Computed values

| Crystal | Space group | Functional | Remark | Result |
|---|---|---|---|---|
| MgHgI$_4$ (magnesium mercury iodide) | P$\bar{4}$m2, No. 115 | PBE+D3 | - | unit-cell volume 248.8 Å³; number of atoms in the cell 6 |
| C4H6Se2 | P21/c | r2SCAN+D3(BJ)-ATM | - | conventional cell volume (Z = 4) 619.4 Å³ |
| Y$_2$GeTe$_7$ | Cmm2, No. 35 | r2SCAN+D4 | - | unit-cell volume 599.2 Å³; number of formula units Z 2 |
| ZnF$_2$ (zinc fluoride) | P3$_1$21, No. 152 | PBE | - | volume of the conventional unit cell 173.2 Å³; number of atoms in the cell 9; volume per atom 19.25 Å³ |
| CsSnS$_3$ (cesium tin sulfide) | P$\bar{1}$, No. 2 | HSE06 | - | cell volume V (Z = 2) 332.2 Å³ |
| MgPd9Zn2 | P4/mmm | r2SCAN | - | unit cell volume 176.9 Å³; number of atoms in the cell 12 |
| LiFe$_4$RuO$_8$ (lithium iron ruthenium oxide) | C2/m, No. 12 | r2SCAN+U | - | cell volume 292.6 Å³; number of formula units Z 2 |
| zinc-blende GaP | F$\bar{4}$3m, No. 216 | PBEsol | - | cell volume (8 atoms) 160.6 Å³ |
| LuY | P-6m2 | SevenNet-l3i5 (machine-learned potential) | - | volume of the unit cell 62.47 Å³; number of atoms in the cell 2 |
| Al$_3$As$_2$Sb | P3m1, No. 156 | PBE+D3(BJ) | - | unit cell volume 148.7 Å³; number of atoms in the cell 6 |
| intermetallic Cr$_3$CoIr$_4$ | I4/mmm, No. 139 | r2SCAN | - | cell volume V (Z = 2) 212.6 Å³ |
| GaBNAs | P$\bar{6}$m2, No. 187 | PBE+D3(BJ) | - | cell volume V 67.08 Å³; number of atoms in the cell 4 |
| intermetallic Ca$_6$NiPd$_2$In$_3$ | Cmmm, No. 65 | HISS | - | volume of the conventional unit cell (24 atoms) 603.9 Å³ |
| CdPtGe (cadmium platinum germanide) | Pnma, No. 62 | PET-OMAD-S (machine-learned potential) | doubtful: it relaxed to a cell whose proportions differ from the given one's by over 8% | volume of the conventional unit cell 209.1 Å³; number of formula units Z 4 |
| CaPu2B10O19 | C2 | r2SCAN+U | - | unit cell volume 647.7 Å³; number of formula units Z 2 |
| LiRh$_2$As (lithium rhodium arsenide) | Fm$\bar{3}$m, No. 225 | r2SCAN | - | unit cell volume (Z = 4) 203.0 Å³; volume per atom 12.69 Å³ |
| KSrYWO$_6$ | F$\bar{4}$3m, No. 216 | r2SCAN | - | conventional cell volume (40 atoms) 566.4 Å³ |
| Hf$_4$SnS$_7$Se$_3$ | P3m1, No. 156 | HSE06+D3 | - | cell volume (15 atoms) 356.5 Å³ |
| Nb$_3$PTe$_3$ | P6$_3$/m, No. 176 | r2SCAN | - | conventional cell volume 332.8 Å³; number of atoms in the cell 14; volume per atom 23.77 Å³ |
| A15 Ti$_3$Ir | - | RPBE | - | cell volume V (8 atoms) 129.0 Å³ |
| V$_2$N (vanadium nitride) | I4$_1$/amd, No. 141 | LDA | - | cell volume V (12 atoms) 122.3 Å³ |
| Pr$_2$Ni$_2$O$_3$N | Fmmm, No. 69 | PBEsol | - | unit-cell volume 374.5 Å³; number of atoms in the cell 32 |
| Lu$_2$SiGe | Pmn2$_1$, No. 31 | LDA | - | volume of the conventional unit cell 155.7 Å³; number of formula units Z 2 |
| beta-Si$_3$N$_4$ | - | PBEsol | - | volume of the unit cell 147.9 Å³; number of atoms in the cell 14; volume per atom 10.56 Å³ |